First-principles data

According to r2SCAN, stishovite (silica) has an electronic permittivity of 3.26, a lowest optical vibration at Γ of 232 cm⁻¹, a highest vibration at Γ, with the longitudinal shift of 1060 cm⁻¹ and a mean frequency of the polar vibrations of 513 cm⁻¹. Experimentally, SiO2 (amorphous) has an electronic permittivity of 2.13.
According to r2SCAN, Rb$_{4}$Sr$_{2}$Sb$_{2}$O in I4/mmm has an electronic permittivity of 6.17.
According to r2SCAN, NaBeBr$_{3}$ in C2/c has an electronic permittivity of 2.99.
According to r2SCAN, Sr$_{3}$Ru(CN)$_{4}$ in P$\bar{1}$ has an electronic permittivity of 5.46.
According to r2SCAN, Y$_{2}$Ti$_{3}$MoO$_{12}$ in P2$_{1}$/c has an electronic permittivity of 5.66, a lowest optical vibration of 69 cm⁻¹ and a highest vibration at Γ, with the longitudinal shift of 904 cm⁻¹.
According to r2SCAN, BaPTe$_{3}$ in P2$_{1}$/c has an electronic permittivity of 8.36.
At the HSE06 level, CaHg$_{2}$B$_{6}$O$_{12}$ in C2 shows an electronic permittivity of 2.77.
At the r2SCAN level, Li$_{2}$MgI$_{4}$ in I$\bar{4}$2m shows an electronic permittivity of 3.21.
According to r2SCAN, Ba$_{2}$ZnTeO$_{6}$ in Fm$\bar{3}$m has an electronic permittivity of 4.28, a lowest optical vibration at Γ of 125 cm⁻¹, a highest vibration at Γ, with the longitudinal shift of 697 cm⁻¹ and a mean frequency of the polar vibrations of 178 cm⁻¹.
According to r2SCAN, PbBe$_{2}$(PO$_{4}$)$_{2}$ in P2$_{1}$/c has an electronic permittivity of 3.03.
According to r2SCAN, NbSiO$_{3}$(PO$_{4}$) in P2$_{1}$ has an electronic permittivity of 2.89, a lowest optical vibration at Γ of 75 cm⁻¹ and a highest vibration at Γ, with the longitudinal shift of 1279 cm⁻¹.
At the r2SCAN level, K$_{2}$Zn(SeO$_{3}$)$_{2}$ in R$\bar{3}$m shows an electronic permittivity of 3.11.
According to r2SCAN, Mg2Os(CN)6 in Immm has an electronic permittivity of 2.30.
At the r2SCAN level, LiBiCl$_{4}$ in P$\bar{1}$ shows an electronic permittivity of 4.00.
According to r2SCAN, TlTaB2O6 in Pmn21 has an electronic permittivity of 3.63, a lowest optical vibration at Γ of -17 cm⁻¹, a highest vibration at Γ, with the longitudinal shift of 1523 cm⁻¹ and an ions' part of the static permittivity of 13.5.
At the r2SCAN level, CsI$_{3}$Cl$_{2}$ in Amm2 shows an electronic permittivity of 3.99.